Computed values

USeBr (P-1, no. 2) by r2SCAN+rVV10 -> hole effective mass m_h* at 12° from the (001) normal 5.2 m_e, hole effective mass at 8° from [1−10] 9.1 m_e, hole effective mass at 15° from [110] 12 m_e
vanadium tribromide (VBr3) (C2/c, no. 15) by r2SCAN+U+rVV10 -> m_h* (⊥ ab plane) 2.5 m_e, hole mass along the a-axis 11 m_e, hole effective mass along b 12 m_e
CsMn4Cl9 (I41/a) by r2SCAN+U+rVV10 -> m_h (∥ ab) 34 m_e, m_h* along c 11 m_e
YbBrCl2 (C2/m, no. 12) by r2SCAN+rVV10 -> hole effective mass at 14 degrees from the direction perpendicular to the bc plane 1.4 m_e, hole effective mass along b 2.6 m_e, hole band mass in a direction inclined at 14° to [001] 6.2 m_e
M-fergusonite erbium orthoniobate by DFT (r2SCAN) -> hole effective mass at 22 degrees from the direction perpendicular to the bc plane 1.3 m_e, hole band mass in a direction inclined at 22° to [001] 2.4 m_e, hole effective mass along b 7.8 m_e
Rb5SbO5 (C2, no. 5) by DFT (r2SCAN) -> m_h* along c 2.1 m_e
GeAsP (P1) by r2SCAN+rVV10 -> hole band mass in a direction inclined at 10° to [001] 0.28 m_e, valence-band hole effective mass at an angle of 15° to a 0.56 m_e, effective hole mass at 12 degrees from the direction perpendicular to the a–c plane 1.6 m_e
Cs2KAsO4 (P21/m, no. 11) by DFT (r2SCAN) -> m_h* (⊥ ab plane) 9.8 m_e, hole effective mass along b 22 m_e, hole mass along the a-axis 47 m_e
lithium cadmium gallium oxide (LiCd2GaO4) (I-4, no. 82) by DFT (r2SCAN) -> m_h (∥ ab) 2.4 m_e, m_h* along c 1.8 m_e
Ba3La2(CO3)5F2 (C2/m, no. 12) by DFT (r2SCAN) -> hole effective mass along b 1.4 m_e, hole mass along the a-axis 2.6 m_e
C13H4F5N (P-1) by r2SCAN+rVV10 -> hole effective mass along b 2.5 m_e, valence-band hole effective mass at an angle of 5° to a 7.8 m_e
Li3HF2 (P3m1, no. 156) by DFT (r2SCAN) -> m_h (∥ ab) 1.4 m_e
C9H7BrCuN3O2 (P-1, no. 2) by r2SCAN+rVV10 -> valence-band hole effective mass at an angle of 2° to a 1.7 m_e, effective hole mass at 4 degrees from the direction perpendicular to the a–c plane 22 m_e
C4H11N2O6P (P21, no. 4) by r2SCAN+rVV10 -> hole effective mass along b 5.7 m_e, hole mass along the a-axis 6.8 m_e, m_h* along c 18 m_e
diantimony trisulfide (Sb2S3) (P-1, no. 2) by r2SCAN+rVV10 -> hole effective mass at 14° from [111] 0.92 m_e, hole effective mass at 7° from [1−11] 1.2 m_e, hole effective mass at 22° from [10−1] 3.2 m_e
potassium magnesium palladium chloride (KMgPdCl6) (C2, no. 5) by r2SCAN+rVV10 -> hole mass along the a-axis 4.7 m_e, hole effective mass along b 17 m_e
potassium lithium molybdenum fluoride (KLi2MoF6) (C2, no. 5) by r2SCAN+U -> m_h* along c 8.4 m_e
La2Al2GeS8 (Cmc21, no. 36) by DFT (r2SCAN) -> m_h* along c 1.0 m_e, hole effective mass along b 1.2 m_e
iron orthovanadate (FeVO4) (I-4, no. 82) by r2SCAN+U -> m_h (∥ ab) 6.4 m_e, m_h* along c 15 m_e
silver nickel scandium fluoride (AgNiScF6) (P-31c, no. 163) by r2SCAN+U -> m_h (∥ ab) 16 m_e, m_h* along c 8.5 m_e
lithium cerium copper sulfide (LiCeCuS3) (P21/m, no. 11) by DFT (r2SCAN) -> hole effective mass along b 1.7 m_e, hole effective mass at 16 degrees from the direction perpendicular to the bc plane 1.8 m_e, hole band mass in a direction inclined at 16° to [001] 2.3 m_e
SrRuO3 (C2/m) by DFT (r2SCAN) -> hole effective mass along b 0.81 m_e, m_h* along c 11 m_e
copper tantalum fluoride (CuTaF6) (C2/m, no. 12) by r2SCAN+rVV10 -> hole effective mass at 11° from [10−1] 3.0 m_e, hole effective mass at 16° from [101] 4.6 m_e, hole effective mass along b 25 m_e
C7H9Cl2GaN (C2/m) by r2SCAN+rVV10 -> m_h* along c 1.8 m_e, hole effective mass along b 7.4 m_e
yttrium ruthenium chloride (Y4RuCl4) (C2/c, no. 15) by r2SCAN+rVV10 -> m_h* along c 0.71 m_e, hole effective mass along b 7.2 m_e, hole mass along the a-axis 7.3 m_e
Zn5In2Te8 (I-4m2) by r2SCAN+rVV10 -> m_h (∥ ab) 0.61 m_e, m_h* along c 0.57 m_e
K2PI5 (I4mm) by r2SCAN+rVV10 -> m_h (∥ ab) 1.4 m_e, m_h* along c 5.0 m_e
silver bismuth oxide (Ag4Bi2O5) (Pnna, no. 52) by DFT (r2SCAN) -> m_h* along c 1.9 m_e, hole mass along the a-axis 3.7 m_e, hole effective mass along b 3.8 m_e
HgCdS2 (Pmn21) by r2SCAN+rVV10 -> hole mass along the a-axis 0.53 m_e, hole effective mass along b 1.1 m_e, m_h* along c 1.4 m_e
NaTl2PS4 (I-42m, no. 121) by r2SCAN+rVV10 -> m_h (∥ ab) 0.79 m_e, m_h* along c 2.3 m_e
C12H24AgI3S6 (C2/m, no. 12) by r2SCAN+rVV10 -> hole effective mass along b 7.3 m_e, hole effective mass at 10° from [10−1] 15 m_e, hole effective mass m_h* at 25° from the (001) normal 21 m_e
La4As2O4S5 (P1, no. 1) by DFT (r2SCAN) -> hole mass along the a-axis 1.4 m_e, effective mass of holes at 6° to the b-axis 7.6 m_e, hole effective mass m_h* at 5° from the (001) normal 24 m_e